{"formula": "Bi2ZnSe4", "sg": "C2/m", "xc": "r²SCAN+rVV10", "elastic modulus c44 [GPa]": 6.3, "elastic modulus c55 [GPa]": 17.0, "elastic modulus c66 [GPa]": 30.1, "elastic modulus c15 [GPa]": -3.1, "elastic modulus c25 [GPa]": 0.3, "elastic modulus c35 [GPa]": -1.0}
{"formula": "Au₂GeP₂", "sg": "C2/m, No. 12", "xc": "r²SCAN", "elastic modulus c46 [GPa]": -11.8}
{"formula": "CaBiO₂Cl", "sg": "P2₁/m, No. 11", "xc": "r²SCAN", "elastic modulus c11 [GPa]": 58.0, "elastic modulus c12 [GPa]": 36.1, "elastic modulus c13 [GPa]": 26.7, "elastic modulus c22 [GPa]": 105, "elastic modulus c23 [GPa]": 48.4, "elastic modulus c33 [GPa]": 98.0}
{"formula": "Zr₂Ru₅Si₃", "sg": "Cmc2₁, No. 36", "xc": "r²SCAN", "elastic modulus c11 [GPa]": 308, "elastic modulus c12 [GPa]": 168, "elastic modulus c13 [GPa]": 190, "elastic modulus c22 [GPa]": 358, "elastic modulus c23 [GPa]": 178, "elastic modulus c33 [GPa]": 297}
{"formula": "As₄Te₃", "sg": "R3̄m, No. 166", "xc": "r²SCAN+rVV10", "elastic modulus c11 [GPa]": 108, "elastic modulus c12 [GPa]": 31.9, "elastic modulus c13 [GPa]": 24.7, "elastic modulus c33 [GPa]": 37.7}
{"formula": "Mg₅Ag₆Ge", "sg": "Immm, No. 71", "xc": "r²SCAN", "elastic modulus c44 [GPa]": 51.0, "elastic modulus c55 [GPa]": 10.8, "elastic modulus c66 [GPa]": 53.9}
{"formula": "Ca6AgZn5", "sg": "Cmmm", "xc": "r²SCAN", "elastic modulus c44 [GPa]": 30.2, "elastic modulus c55 [GPa]": 30.6, "elastic modulus c66 [GPa]": 16.1}
{"formula": "Y6Ge3SeS2", "sg": "C2/m", "xc": "r²SCAN", "elastic modulus c46 [GPa]": -11.0}
{"formula": "BaAuIn₂Ge", "sg": "I4mm, No. 107", "xc": "r²SCAN", "elastic modulus c11 [GPa]": 79.1, "elastic modulus c12 [GPa]": 41.7, "elastic modulus c13 [GPa]": 44.1, "elastic modulus c33 [GPa]": 90.5, "elastic modulus c44 [GPa]": 32.8, "elastic modulus c66 [GPa]": 30.0}
{"formula": "Bi2GeO5", "sg": "Cmc21", "xc": "r²SCAN", "elastic modulus c44 [GPa]": 41.7, "elastic modulus c55 [GPa]": 42.4, "elastic modulus c66 [GPa]": 56.8}
{"formula": "SrNi₂In₅", "sg": "Immm, No. 71", "xc": "r²SCAN", "elastic modulus c11 [GPa]": 112, "elastic modulus c12 [GPa]": 45.9, "elastic modulus c13 [GPa]": 31.0, "elastic modulus c22 [GPa]": 121, "elastic modulus c23 [GPa]": 57.2, "elastic modulus c33 [GPa]": 99.1}
{"formula": "ZrNb2Sb", "sg": "Cmcm", "xc": "r²SCAN", "elastic modulus c44 [GPa]": 41.7, "elastic modulus c55 [GPa]": 96.6, "elastic modulus c66 [GPa]": 46.6}